DFT results

Task: estimate the r2SCAN+rVV10 with HSE06 band edges result for wurtz-stannite Cu2HgSiS4(010) on top of cubic CsH(100).
Answer: ΔEv (Cu2HgSiS4 relative to CsH) -1.03 eV and ΔEc (Cu2HgSiS4 relative to CsH) -2.61 eV

Task: estimate the r2SCAN+rVV10 with HSE06 band edges result for cubic BaS(100) on top of hexagonal InGaO3(10-12).
Answer: ΔEv (BaS relative to InGaO3) 2.31 eV and ΔEc (BaS relative to InGaO3) 2.08 eV

Q: What does r2SCAN+rVV10 with HSE06 band edges give for cubic PbSe(110) on top of cubic GaP(110)?
A: The ΔEv (PbSe relative to GaP) is 0.27 eV.

Q: What does r2SCAN+rVV10 with HSE06 band edges give for hexagonal MoSe2(0001) on top of cubic ZnSe(110)?
A: The ΔEv (MoSe2 relative to ZnSe) is 0.88 eV and the ΔEc (MoSe2 relative to ZnSe) is -0.06 eV.

Q: What does r2SCAN+rVV10 with HSE06 band edges give for cubic GaSb(110) on top of tetragonal PbTiO3(100)?
A: The ΔEv (GaSb relative to PbTiO3) is 2.14 eV and the ΔEc (GaSb relative to PbTiO3) is -0.101 eV.

Task: estimate the r2SCAN+rVV10 with HSE06 band edges result for Immm Na2PtO2(001) on Fm-3m CrN(100).
Answer: ΔEv (Na2PtO2 relative to CrN) -0.54 eV and ΔEc (Na2PtO2 relative to CrN) 1.03 eV

Task: estimate the r2SCAN+rVV10 with HSE06 band edges result for P42/mnm MgH2(110) on P21 Te2O5(001).
Answer: ΔEv (MgH2 relative to Te2O5) 0.660 eV and ΔEc (MgH2 relative to Te2O5) 2.21 eV

Q: What does r2SCAN+rVV10 with HSE06 band edges give for rhombohedral InF3(01-12) on top of columbite MgNb2O6(100)?
A: The ΔEv (InF3 relative to MgNb2O6) is -3.28 eV and the ΔEc (InF3 relative to MgNb2O6) is -2.02 eV.

Task: estimate the r2SCAN+rVV10 with HSE06 band edges result for hexagonal LiO(10-12) on top of half-Heusler YPtSb(100).
Answer: ΔEv (LiO relative to YPtSb) -1.82 eV and ΔEc (LiO relative to YPtSb) 1.90 eV

Task: estimate the r2SCAN+rVV10 with HSE06 band edges result for rock-salt MgO(100) on top of rhombohedral RbHoSe2(0001) (remark: 4f levels left out).
Answer: ΔEv (MgO relative to RbHoSe2) -4.33 eV and ΔEc (MgO relative to RbHoSe2) -0.200 eV

Task: estimate the r2SCAN+rVV10 with HSE06 band edges result for I-42d ZnGeAs2(110) on I-42d CuGaSe2(110) (remark: not checked against measurements).
Answer: ΔEv (ZnGeAs2 relative to CuGaSe2) 0.46 eV and ΔEc (ZnGeAs2 relative to CuGaSe2) 0.12 eV

Q: What does r2SCAN+rVV10 with HSE06 band edges give for hexagonal BN(0001) on top of cubic Si(111), coincidence cell 2?
A: The ΔEv (BN relative to Si) is -1.91 eV and the ΔEc (BN relative to Si) is 2.49 eV.